With GGA-PBE, we obtain for wurtzite magnesium telluride (P63mc, #186) a volume of the conventional unit cell (Z = 2) of 139.8 Å³. Calculations on the calcium cobalt germanide CaCo2Ge2 (I4/mmm, #139) with r²SCAN yield a unit cell volume (10 atoms) of 159.3 Å³. Calculations on the potassium dysprosium selenide KDySe4 (P4/nbm, #125) with r2SCAN+rVV10 yield a unit cell volume (12 atoms) of 315.6 Å³. Calculations on ordered Nb3Al0.5Ga0.5 (Pm-3, #200) with GGA-PBEsol yield a volume of the unit cell (8 atoms) of 135.1 Å³. With LDA, we obtain for CsCdHgGaSe4 (C2, #5) a cell volume of 464.8 Å³, a number of atoms in the cell of 16 and a volume per atom of 29.05 Å³. With MACE-MPA-0 (machine-learned potential), we obtain for TaNb2Cr4Mo (Pmmm) a cell volume (Z = 1) of 118.2 Å³. Calculations on Mg2BeO3 (Pm) with r²SCAN yield a cell volume (78 atoms) of 666.1 Å³. Calculations on the gallium titanium oxide Ga2TiO2 (P-1, #2) with r²SCAN yield a unit cell volume (Z = 16) of 1142 Å³. Calculations on Cs6OTe2 (P-3m1, #164) with GGA-PBEsol yield a unit cell volume (Z = 1) of 366.4 Å³. With SevenNet-0 (machine-learned potential), we obtain for the platinum palladium nickel silicide PtPdNiSi3 (Pm, #6) a unit-cell volume (12 atoms) of 164.1 Å³. With r²SCAN, we obtain for Pb2Al6SnSi6O24 (P3, #143) a unit cell volume of 588.1 Å³ and a number of atoms in the cell of 39. Calculations on the strontium calcium chloride SrCaCl4 (P4/mmm, #123) with mBEEF yield a conventional cell volume of 166.3 Å³ and a number of formula units Z of 1. With MACE-MPA-0 (machine-learned potential), we obtain for intermetallic Mg2Mo4NiRh5 (I4/mmm, #139) a unit cell volume (Z = 2) of 356.0 Å³. With WC, we obtain for the potassium strontium bismuth iodide KSrBiI6 (P312, #149) a cell volume V of 427.0 Å³, a number of formula units Z of 1 and a volume per atom of 47.44 Å³. Calculations on Al2GaB3P6 (Cm) with PET-MAD-S 1.6+D3(BJ) (machine-learned potential) yield a volume of the conventional unit cell of 374.9 Å³ and a number of formula units Z of 2. With GGA-PBEsol, we obtain for the cadmium mercury zinc telluride Cd3Hg2ZnTe6 (Cm, #8) a unit-cell volume of 791.8 Å³, a number of atoms in the cell of 24 and a volume per atom of 32.99 Å³. Calculations on Ba(VO)2(PO4)2 (P21/c) with r2SCAN+U yield a unit cell volume (60 atoms) of 784.2 Å³ and a volume per atom of 13.07 Å³. With r²SCAN, we obtain for CsTe3I (P21, #4) a unit cell volume of 930.6 Å³ and a number of atoms in the cell of 20. With r²SCAN, we obtain for the manganese palladium sulfide Mn4PdS8 (C2/m, #12) a cell volume V (Z = 2) of 464.6 Å³. With GGA-PBEsol, we obtain for KBiIn2I5Cl (P1, #1) a volume of the conventional unit cell of 428.7 Å³ and a number of formula units Z of 1. With GGA-PBEsol, we obtain for the niobium vanadium silicide Nb2VSi2 (P4/mbm, #127) a unit cell volume of 147.5 Å³ and a number of atoms in the cell of 10. With r²SCAN, we obtain for La2InN3 (Pnma) a volume of the conventional unit cell of 392.4 Å³, a number of atoms in the cell of 24 and a volume per atom of 16.35 Å³. With HSE06+D3(BJ), we obtain for C5H4I2OS2 (C2/c) a volume of the conventional unit cell (Z = 4) of 886.9 Å³. With PET-OMat-S (machine-learned potential), we obtain for Sc5YGaN7 (R3m) a cell volume (hexagonal axes) of 492.2 Å³, a number of formula units Z of 3 and a volume per atom of 11.72 Å³.